Within r2SCAN+rVV10, K2AgCl3 (Imm2) is found to have a volume of the conventional unit cell (12 atoms) of 319.8 Å³.
Within r2SCAN+rVV10, Cs2SeS4 (C2/m) is found to have a volume of the conventional unit cell of 423.1 Å³ and a number of atoms in the cell of 14.
CdHg3S4 (P-43m) was studied in mBEEF, where its volume of the conventional unit cell equals 209.0 Å³ and its number of formula units Z equals 1.
Within PET-OMat-S (machine-learned potential), WN (Pm-3m) is found to have a volume of the conventional unit cell (6 atoms) of 70.16 Å³.
Within PET-OMAD-S (machine-learned potential), Cd2MgS3 (P3m1) is found to have a volume of the conventional unit cell of 144.0 Å³ and a number of atoms in the cell of 6.
BaGa5 (P6/mmm) was studied in SevenNet-0 (machine-learned potential), where its volume of the conventional unit cell (6 atoms) equals 139.6 Å³.
Ti2PtNiSi2 (R3m) was studied in BLYP, where its volume of the conventional unit cell (hexagonal axes, Z = 3) equals 296.4 Å³.
Within PET-OMAD-S (machine-learned potential), Sn3Ge6Se4S2Te3 (Cm) is found to have a volume of the conventional unit cell of 874.0 Å³, a number of formula units Z of 2 and a volume per atom of 24.28 Å³.
Within r2SCAN, Sr5GeP2 (C2) is found to have a volume of the conventional unit cell (32 atoms) of 1037 Å³.
Within r2SCAN, CoIn (P6/mmm) is found to have a volume of the conventional unit cell of 106.2 Å³ and a number of atoms in the cell of 6.
Within SevenNet-0 (machine-learned potential), MgBi2O6 (P-31m) is found to have a volume of the conventional unit cell (Z = 1) of 121.3 Å³ and a volume per atom of 13.48 Å³.
InTeBr (P2_1/c) was studied in r2SCAN+rVV10, where its volume of the conventional unit cell equals 416.9 Å³ and its number of formula units Z equals 4.
V3BO6 (Pnma) was studied in r2SCAN+U, where its volume of the conventional unit cell equals 386.4 Å³ and its number of formula units Z equals 4.
Within optB88-vdW, Mg2Cd3O5 (Imm2) is found to have a volume of the conventional unit cell of 297.2 Å³, a number of formula units Z of 2 and a volume per atom of 14.86 Å³.
Ba4Pt (Pm-3m) was studied in HSE06, where its volume of the conventional unit cell equals 263.9 Å³ and its number of formula units Z equals 1.
BiSeI (P6_3mc) was studied in PET-OMAD-S+D3(BJ) (machine-learned potential), where its volume of the conventional unit cell (Z = 2) equals 187.1 Å³.
Ta3Mo5 (P4/mmm) was studied in PET-MAD-S 1.6 (machine-learned potential), where its volume of the conventional unit cell (Z = 1) equals 132.2 Å³.
Within r2SCAN, K3Co8Te8 (P4/mmm) is found to have a volume of the conventional unit cell of 505.0 Å³ and a number of atoms in the cell of 19.
Within EAM (force field), W2CuAl5 (P4/mmm) is found to have a volume of the conventional unit cell of 129.3 Å³ and a number of atoms in the cell of 8.
Within r2SCAN, LiMgVO4 (Cmcm) is found to have a volume of the conventional unit cell (28 atoms) of 299.6 Å³ and a volume per atom of 10.70 Å³.
Within r2SCAN, Sc2Pt3Si2 (Pbam) is found to have a volume of the conventional unit cell of 224.4 Å³ and a number of formula units Z of 2.
Within HSE06, Sr2Y2NaAgSe6 (Amm2) is found to have a volume of the conventional unit cell (Z = 2) of 630.8 Å³.
MnCo4 (R-3m) was studied in PBEsol (remark: doubtful), where its volume of the conventional unit cell (hexagonal axes) equals 152.6 Å³, its number of atoms in the cell equals 15 and its volume per atom equals 10.17 Å³.
Within PBEsol, In6PBi2Sb3 (Cm) is found to have a volume of the conventional unit cell of 815.3 Å³ and a number of atoms in the cell of 24.